According to r2SCAN with HSE06 band edges, V on Sc's site in ScGa3N4 (space group Cm) (in the growth that favours it most) (remark: further charges may be stable) has a defect formation energy at the valence band maximum (q = +2) of -4.20 eV, a defect formation energy at the valence band maximum (q = +1) of -2.36 eV and a defect formation energy at the valence band maximum (q = 0) of 0.29 eV.
At the HSE06 level, BaSrPtSi (space group R3m, No. 160) shows a calculated energy gap of 0.00 eV.